r2SCAN predicts that Na10SrSi12 (I-43m) has an energy above hull (E_hull) of 61 meV per atom, a cohesive energy per atom of 3.04 eV/atom and a density ρ of 2.04 g cm⁻³.

r2SCAN+U shifted to the HSE06 gap gives Ca2Fe2O5 (Fmmm, #69) a RI at 589 nm (along a) of 2.12, an index of refraction along b at a wavelength of 589 nm of 2.03 and a refractive index along the c axis at 589 nm of 2.13.

r2SCAN gives ordered Sn2SiTe0.5Se0.5 (P-6m2, #187) an average volume per atom of 25.0 Å^3/atom.

r2SCAN+rVV10 predicts that P6_3/mcm Sc5Ge3(0001)/R-3m Bi2Se3(0001) (remark: this method failed a lab check: work of separation) has a work of interfacial separation of 2.39 J/m2.

r2SCAN0 predicts that SrO (P6_3/mmc, #194) (started as P63/mmc) has a calculated Eg of 4.93 eV. Experiment gives SrO (Fm-3m) a band gap of 5.8 eV.

r2SCAN+rVV10 gives Pmmn Ag3Sn(100)/Im-3m Fe(110) a work of interfacial separation of 2.81 J/m2, a shortest distance across the interface of 2.57 Å and a work function of Ag3Sn minus that of Fe of -0.50 eV.

r2SCAN gives Cu8Ga (I4/mmm, #139) a C11 of 255 GPa, a C12 of 77.7 GPa, a C13 of 139 GPa, a C33 of 193 GPa, a C44 of 84.4 GPa and a C66 of 23.1 GPa.

r2SCAN+rVV10 with HSE06 band edges gives sulfur substituting for fluorine (SF) in Te2O3F2 (P-1, #2) (site 2i at 0.18 0.46 0.71, in the growth that favours it most) (remark: further charges may be stable) a formation energy for EF in the middle of the band gap of 1.90 eV.

r2SCAN gives Sr2Mg3Ga (R-3m, #166) a Vzz at the Sr nucleus of -2.14 ×10²¹ V/m², an electric field gradient asymmetry η at the strontium nucleus of 0.00, a magnitude of CQ(Sr) of 15.8 MHz, a highest ν_NQR(Sr) of 2.63 MHz, a Vzz at the Mg nucleus of -0.35 ×10²¹ V/m² and an electric field gradient asymmetry η at the magnesium nucleus of 0.73.

HSE06 predicts that Ca4Sb2N (1 0 0) (I4/mmm, #139) (9.5 Å film) has a calculated Eg of 0.00 eV.

r2SCAN gives MgS (R3m, #160) an electronic contribution to the dielectric constant of 3.76, a lattice contribution to the static dielectric constant of 2.52, an optical index n of 1.94, a birefringence magnitude of 0.011, a reflectance in the transparent region below the gap of 0.102 and an electronic contribution to the polarizability of 5.19 Å³ per formula unit. Experiment gives MgS (B1, Fm-3m) a refractive index of 2.271 (at 589 nm). Experiment gives MgS (rock salt, Fm-3m) an electronic permittivity of 5.1.

r2SCAN gives Mg2GaCr3S8 (R-3m, #166) a maximum spin moment within an atomic sphere of 2.78 Bohr magnetons.

r2SCAN gives the (010) surface of BaSr4O5 (C2/m) (ending in BaSr4O5 over BaSr4O5, from the bulk band edges) a surface ionization energy of 3.70 eV.

r2SCAN gives Ti4TaW5N10 (Cm, #8) a density ρ of 11.96 g cm⁻³, a cohesive energy per atom of 6.84 eV/atom and a DOS at EF of 0.13 per eV per atom.

r2SCAN+rVV10 predicts that Mn3RhTe8 (R-3m, #166) has a monolayer total magnetic moment of 8.81 μB per formula unit, a geometric thickness of one layer (without vdW radii) of 3.14 Å, a layer strain upon isolation from the bulk of -1.8 %, an interlayer spacing in the crystal of 6.26 Å and a minimum interlayer atom–atom distance of 3.89 Å.

r2SCAN with HSE06 band edges gives Ca on Zr's site in ZrO2 (Pca21) (remark: further charges may be stable) a FWHM at room temperature of the luminescence from electron capture by a centre of charge -1 of 0.66 eV.

r2SCAN predicts that MoRhP (P-62m, #189) has a bandwidth of hyperbolic dispersion of 0.00 eV and an average imaginary part of the interband relative permittivity (800–2500 nm) of 38.

r2SCAN predicts that InGaSe5 (Cc, #9) has an average volume per atom of 28.1 Å^3/atom.

r2SCAN+U gives AgFeGe2O6 (C2/c) a magnetization M of 0.00 μB per atom.

r2SCAN with hybrid band edges gives amorphous B0.9Al0.1O1.29N0.14 on GaN (remark: a learned potential made the glass) a hole tunneling barrier of 1.10 eV.

PBEsol predicts that Sc2PBi (P63/mmc) has an average volume per atom of 21.7 Å^3/atom.

r2SCAN+rVV10 predicts that La6Au2PN (P21/c) has a ρλ along the worst axis of 39.3 ×10⁻¹⁶ Ω m².

r2SCAN gives InCr5Se8 (Cm, #8) a mean energy of the filled selenium 4p states measured from the valence band edge of -3.06 eV.

r2SCAN+U gives MnSnF6 (P312, #149) a Mn-site μ_spin magnitude (incl. SOC) of 4.28 Bohr magnetons.